DFT results

Sr4CaS5 (I4/mmm), electrons
functional: r2SCAN with spin–orbit coupling
thermopower S with 1e+18 carriers/cm³ at 600 K: -582 uV/K
thermopower S with 1e+19 carriers/cm³ at 600 K: -385 uV/K
thermopower S with 1e+20 carriers/cm³ at 600 K: -194 uV/K
thermopower S with 1e+21 carriers/cm³ at 600 K: -59 uV/K

In4AsP3 (P-43m), holes
functional: HSE06 with spin–orbit coupling
thermopower S with 1e+18 carriers/cm³ at 600 K: 591 uV/K
thermopower S with 1e+19 carriers/cm³ at 600 K: 395 uV/K
thermopower S with 1e+20 carriers/cm³ at 600 K: 214 uV/K
thermopower S with 1e+21 carriers/cm³ at 600 K: 83 uV/K

MgCu2GeTe4 (I-42m), holes
functional: HSE06 with spin–orbit coupling
thermopower S with 1e+18 carriers/cm³ at 600 K: 534 uV/K
thermopower S with 1e+19 carriers/cm³ at 600 K: 341 uV/K
thermopower S with 1e+20 carriers/cm³ at 600 K: 160 uV/K
thermopower S with 1e+21 carriers/cm³ at 600 K: 58 uV/K

PbSe (P63mc), electrons
functional: r2SCAN with spin–orbit coupling
remark: The undoped crystal's own electrons and holes change the coefficient by 10 μV/K or more up to 10¹⁹ per cm³ at 300 K, up to 10¹⁹ at 600 K and up to 10²⁰ at 900 K, and the second set's often at heavier doping and lower temperature too. Those values hang on the gap, and on giving electrons and holes the same relaxation time. r2SCAN usually makes a gap too narrow. HSE06 gives these bands a gap of 0.11 eV
thermopower S with 1e+18 carriers/cm³ at 600 K: -40 uV/K
thermopower S with 1e+19 carriers/cm³ at 600 K: -113 uV/K
thermopower S with 1e+20 carriers/cm³ at 600 K: -162 uV/K
thermopower S with 1e+21 carriers/cm³ at 600 K: -54 uV/K

hafnium disulfide (P63/mmc), conduction-band electrons
functional: r2SCAN with spin–orbit coupling
thermopower S with 1e+18 carriers/cm³ at 600 K: -642 uV/K
thermopower S with 1e+19 carriers/cm³ at 600 K: -444 uV/K
thermopower S with 1e+20 carriers/cm³ at 600 K: -252 uV/K
thermopower S with 1e+21 carriers/cm³ at 600 K: -96 uV/K

Ag2SrSe2 (P-3m1), holes
functional: HSE06 with spin–orbit coupling
thermopower S with 1e+18 carriers/cm³ at 600 K: 614 uV/K
thermopower S with 1e+19 carriers/cm³ at 600 K: 419 uV/K
thermopower S with 1e+20 carriers/cm³ at 600 K: 241 uV/K
thermopower S with 1e+21 carriers/cm³ at 600 K: 98 uV/K

Ag3SO4F (P-43m), conduction-band electrons
functional: r2SCAN with spin–orbit coupling
thermopower S with 1e+18 carriers/cm³ at 600 K: -476 uV/K
thermopower S with 1e+19 carriers/cm³ at 600 K: -281 uV/K
thermopower S with 1e+20 carriers/cm³ at 600 K: -111 uV/K

Y3AlC (Pm-3m), electrons
functional: HSE06 with spin–orbit coupling
thermopower S with 1e+18 carriers/cm³ at 600 K: -30 uV/K
thermopower S with 1e+19 carriers/cm³ at 600 K: -32 uV/K
thermopower S with 1e+20 carriers/cm³ at 600 K: -45 uV/K
thermopower S with 1e+21 carriers/cm³ at 600 K: -52 uV/K

covellite copper(II) sulfide (P63/mmc), holes
functional: HSE06 with spin–orbit coupling
thermopower S with 1e+18 carriers/cm³ at 600 K: 9 uV/K
thermopower S with 1e+19 carriers/cm³ at 600 K: 9 uV/K
thermopower S with 1e+20 carriers/cm³ at 600 K: 9 uV/K

PdBiSbO6 (P312), holes
functional: HSE06 with spin–orbit coupling
thermopower S with 1e+18 carriers/cm³ at 600 K: 591 uV/K
thermopower S with 1e+19 carriers/cm³ at 600 K: 397 uV/K
thermopower S with 1e+20 carriers/cm³ at 600 K: 234 uV/K
thermopower S with 1e+21 carriers/cm³ at 600 K: 129 uV/K

AuYBaTeSe2 (Cmcm), holes
functional: r2SCAN with spin–orbit coupling
remark: The undoped crystal's own electrons and holes change the coefficient by 10 μV/K or more up to 10¹⁸ per cm³ at 900 K, and the second set's often at heavier doping and lower temperature too. Those values hang on the gap, and on giving electrons and holes the same relaxation time. r2SCAN usually makes a gap too narrow. HSE06 gives these bands a gap of 1.43 eV
thermopower S with 1e+18 carriers/cm³ at 600 K: 561 uV/K
thermopower S with 1e+19 carriers/cm³ at 600 K: 364 uV/K
thermopower S with 1e+20 carriers/cm³ at 600 K: 176 uV/K
thermopower S with 1e+21 carriers/cm³ at 600 K: 56 uV/K

Ru2BaGe2 (Fddd), holes
functional: HSE06 with spin–orbit coupling
thermopower S with 1e+18 carriers/cm³ at 600 K: 39 uV/K
thermopower S with 1e+19 carriers/cm³ at 600 K: 40 uV/K
thermopower S with 1e+20 carriers/cm³ at 600 K: 47 uV/K
thermopower S with 1e+21 carriers/cm³ at 600 K: 63 uV/K

BiYTeO6 (P-31c), holes
functional: r2SCAN with spin–orbit coupling
thermopower S with 1e+18 carriers/cm³ at 600 K: 519 uV/K
thermopower S with 1e+19 carriers/cm³ at 600 K: 323 uV/K
thermopower S with 1e+20 carriers/cm³ at 600 K: 150 uV/K
thermopower S with 1e+21 carriers/cm³ at 600 K: 68 uV/K

Ga2Na2GeS6 (Fdd2), conduction-band electrons
functional: HSE06 with spin–orbit coupling
thermopower S with 1e+18 carriers/cm³ at 600 K: -494 uV/K
thermopower S with 1e+19 carriers/cm³ at 600 K: -303 uV/K
thermopower S with 1e+20 carriers/cm³ at 600 K: -152 uV/K
thermopower S with 1e+21 carriers/cm³ at 600 K: -51 uV/K

cubic Ti3Zn2O8, conduction-band electrons
functional: HSE06 with spin–orbit coupling
thermopower S with 1e+18 carriers/cm³ at 600 K: -570 uV/K
thermopower S with 1e+19 carriers/cm³ at 600 K: -373 uV/K
thermopower S with 1e+20 carriers/cm³ at 600 K: -186 uV/K

PtK2H4 (P42/mnm), holes
functional: HSE06 with spin–orbit coupling
remark: The holes are so heavy that they may hop rather than move in bands, which the calculation assumes
thermopower S with 1e+18 carriers/cm³ at 600 K: 852 uV/K
thermopower S with 1e+19 carriers/cm³ at 600 K: 654 uV/K
thermopower S with 1e+20 carriers/cm³ at 600 K: 455 uV/K
thermopower S with 1e+21 carriers/cm³ at 600 K: 254 uV/K

Ag3In(PO4)2 (C2/m), holes
functional: HSE06 with spin–orbit coupling
thermopower S with 1e+18 carriers/cm³ at 600 K: 767 uV/K
thermopower S with 1e+19 carriers/cm³ at 600 K: 569 uV/K
thermopower S with 1e+20 carriers/cm³ at 600 K: 371 uV/K
thermopower S with 1e+21 carriers/cm³ at 600 K: 173 uV/K

hexagonal holmium hydroxide, conduction-band electrons
functional: HSE06
thermopower S with 1e+18 carriers/cm³ at 600 K: -509 uV/K
thermopower S with 1e+19 carriers/cm³ at 600 K: -313 uV/K
thermopower S with 1e+20 carriers/cm³ at 600 K: -136 uV/K

cubic sodium antimonide, conduction-band electrons
functional: HSE06 with spin–orbit coupling
thermopower S with 1e+18 carriers/cm³ at 600 K: -447 uV/K
thermopower S with 1e+19 carriers/cm³ at 600 K: -274 uV/K
thermopower S with 1e+20 carriers/cm³ at 600 K: -135 uV/K

Sc2Ba3O5F2 (I4/mmm), conduction-band electrons
functional: r2SCAN with spin–orbit coupling
thermopower S with 1e+18 carriers/cm³ at 600 K: -659 uV/K
thermopower S with 1e+19 carriers/cm³ at 600 K: -463 uV/K
thermopower S with 1e+20 carriers/cm³ at 600 K: -281 uV/K
thermopower S with 1e+21 carriers/cm³ at 600 K: -135 uV/K

AgO (P21/c), electrons
functional: HSE06 with spin–orbit coupling
thermopower S with 1e+18 carriers/cm³ at 600 K: -658 uV/K
thermopower S with 1e+19 carriers/cm³ at 600 K: -470 uV/K
thermopower S with 1e+20 carriers/cm³ at 600 K: -273 uV/K
thermopower S with 1e+21 carriers/cm³ at 600 K: -97 uV/K

double perovskite TbNaCs2Cl6, holes
functional: HSE06
thermopower S with 1e+18 carriers/cm³ at 600 K: 802 uV/K
thermopower S with 1e+19 carriers/cm³ at 600 K: 603 uV/K
thermopower S with 1e+20 carriers/cm³ at 600 K: 405 uV/K
thermopower S with 1e+21 carriers/cm³ at 600 K: 206 uV/K

layered LiRhO2 (R-3m), electrons
functional: r2SCAN with spin–orbit coupling
thermopower S with 1e+18 carriers/cm³ at 600 K: -766 uV/K
thermopower S with 1e+19 carriers/cm³ at 600 K: -568 uV/K
thermopower S with 1e+20 carriers/cm³ at 600 K: -371 uV/K
thermopower S with 1e+21 carriers/cm³ at 600 K: -184 uV/K

AgGa2AsSe2 (I-4m2), holes
functional: HSE06 with spin–orbit coupling
thermopower S with 1e+18 carriers/cm³ at 600 K: 596 uV/K
thermopower S with 1e+19 carriers/cm³ at 600 K: 402 uV/K
thermopower S with 1e+20 carriers/cm³ at 600 K: 227 uV/K
thermopower S with 1e+21 carriers/cm³ at 600 K: 98 uV/K